{"formula": "TiW", "sg": "Pmma", "xc": "r2SCAN", "d ln M/d ln V": 1.68, "bulk modulus (K) [GPa]": 182}
{"formula": "UO3", "sg": "Pnma", "case": "(010) surface", "xc": "r2SCAN", "surface energy [J m-2]": 0.44}
{"formula": "Ba2Al2O5", "sg": "P4/mmm", "case": "at 5 GPa", "xc": "HSE06", "theoretical lowest direct bandgap [eV]": 2.677}
{"formula": "(100) NdPS surface", "sg": "Pnma", "case": "top layer P, then NdS", "xc": "r2SCAN", "surface energy [J m-2]": 0.75}
{"formula": "CdH₂P₂O₇", "sg": "C2/c", "xc": "r2SCAN", "K/μ": 2.07, "speed of sound (longitudinal) [km/s]": 5.20, "shear-wave speed c_s [km/s]": 2.82, "mean acoustic wave velocity [km/s]": 3.14, "Debye characteristic temperature [K]": 416, "glass limit of κ_lat [W/m·K]": 1.2}
{"formula": "ScRuIrSn", "sg": "F-43m", "xc": "r2SCAN", "imaginary part of the interband dielectric function at 0.5 eV": 23, "imaginary part of the interband dielectric function at 0.75 eV": 17, "imaginary part of the interband dielectric function at 1 eV": 18, "imaginary part of the interband dielectric function at 1.25 eV": 23, "imaginary part of the interband dielectric function at 1.5 eV": 27, "imaginary part of the interband dielectric function at 2 eV": 25}
{"formula": "Y₂VPO₈", "sg": "I4̄m2", "xc": "r2SCAN", "lattice parameter along the a axis [angstrom]": 7.030, "c-axis length [angstrom]": 6.154}
{"formula": "CuScAs2O7", "sg": "C2", "xc": "r2SCAN", "magnetic moment [μB/atom]": 0.00}
{"formula": "CaHfTeO₆", "sg": "P3̄1c", "xc": "r2SCAN", "shear elastic modulus [GPa]": 53.3, "elastic modulus [GPa]": 137, "negative ratio of transverse to axial strain": 0.28, "density [g/cc]": 6.01, "bulk modulus (K) [GPa]": 92.1, "elastic anisotropy index Aᵁ": 0.84}
{"formula": "Sr₃UZr₂N₆", "sg": "C2/m", "case": "T = 300 K", "xc": "r2SCAN", "cubic anharmonic force as a percentage of the harmonic force at classical thermal displacements": 12, "percentage contribution of four-phonon processes to the scattering of heat-carrying phonons": 6, "percentage contribution of tunneling to thermal conductivity": 5}
{"formula": "BaY₂O₂", "sg": "I4/mmm", "xc": "SCAN", "remark": "doubtful: it includes the strain energy of another functional's geometry", "E_f [eV per atom]": -2.58}
{"formula": "CrNi₂Ir", "sg": "I4̄m2", "xc": "r2SCAN", "distance between the nearest chromium and nickel atoms [angstrom]": 2.56, "distance between the nearest nickel and iridium atoms [angstrom]": 2.56}
{"formula": "CaLa2Se3", "sg": "P-3m1", "xc": "r2SCAN+rVV10", "E_f [eV per atom]": -2.27}
{"formula": "non-crystalline titanium niobium tantalum oxide (Ti₀.₇₇Nb₀.₁₆Ta₀.₀₇O₂.₁₁₅)", "xc": "r2SCAN with HSE06's shift", "remark": "a learned potential made the glass", "theoretical Tauc gap [eV]": 4.074, "refractive index at a wavelength of 633 nm": 2.350}
{"formula": "Ba₃Ga₂N₄", "sg": "C2/c", "xc": "r2SCAN", "Bader volume averaged over Ba sites [Å^3]": 24.3, "Bader volume averaged over Ga sites [Å^3]": 10.2, "Bader volume averaged over N sites [Å^3]": 17.1}
{"formula": "AlCr₃VS₈", "sg": "R3m", "case": "T = 600 K", "xc": "r2SCAN", "frequency at which the normalised accumulated lattice thermal conductivity for 100 nm crystallites reaches 50% [1/cm]": 70, "frequency at which the normalised accumulated lattice thermal conductivity for 100 nm crystallites reaches 90% [1/cm]": 151}
{"formula": "ScZrAu₄", "sg": "P4/mmm", "xc": "r2SCAN", "V_zz(Sc) [×10²¹ V/m²]": -0.54, "asymmetry parameter of the electric field gradient at Sc": 0.00, "size of the Sc NMR quadrupolar coupling C_Q [MHz]": 2.87, "highest nuclear quadrupole resonance frequency of scandium [MHz]": 0.615, "V_zz(Zr) [×10²¹ V/m²]": -3.25, "asymmetry parameter of the electric field gradient at Zr": 0.00}
{"formula": "Sc₂Co₇", "sg": "C2/m", "xc": "r2SCAN", "ρλ product along the least favorable axis [×10⁻¹⁶ Ω m²]": 15.0, "spin polarization of the current [%]": 69}
{"formula": "BaMoSbO₆", "sg": "P312", "xc": "r2SCAN+U", "first moment of the normalized barium partial phonon density of states [1/cm]": 83, "first moment of the normalized molybdenum partial phonon density of states [1/cm]": 261, "first moment of the normalized antimony partial phonon density of states [1/cm]": 227, "first moment of the normalized oxygen partial phonon density of states [1/cm]": 436}
{"formula": "Im-3 IrAs3(110) on I-42m Cu2CdGeTe4(110), fit 2", "xc": "r2SCAN+rVV10 with HSE06 band edges", "valence band discontinuity ΔE_v (positive if higher in the film) [eV]": 0.553, "conduction band discontinuity ΔE_c (positive if higher in the film) [eV]": 0.757}
{"formula": "RbLaTeBr₂", "sg": "Cmcm", "xc": "r2SCAN+rVV10", "energy above the ground-state hull [meV atom⁻¹]": 81, "E_coh per atom [eV per atom]": 4.09, "density [g/cc]": 4.31, "energy of formation including the spin-orbit interaction [eV per atom]": -1.979}
{"formula": "HfPt₅Si", "sg": "P4/mmm", "xc": "r2SCAN", "number of electrons in occupied 5d states per Hf atom": 2.9, "DOS-weighted average of E − E_F over occupied Hf 5d states [eV]": -4.43, "number of electrons in occupied 5d states per Pt atom": 9.0, "DOS-weighted average of E − E_F over occupied Pt 5d states [eV]": -4.32, "number of electrons in occupied 3p states per Si atom": 2.9, "DOS-weighted average of E − E_F over occupied Si 3p states [eV]": -5.62}
{"formula": "Ba2Sr2P2O", "sg": "I4/mmm", "xc": "HSE06 with spin–orbit coupling", "S_undoped(600 K) with DOS scattering [μV K⁻¹]": -638, "S_undoped(900 K) with DOS scattering [μV K⁻¹]": -546}
{"formula": "Rb₂HfCl₆", "sg": "R3̄", "xc": "PBEsol", "atomic volume [A^3/atom]": 28.6}